When Sc6Hf2Zr (space group Amm2, no. 38) is calculated with PBEsol, the volume of the unit cell (Z = 4) is 821.9 Å³.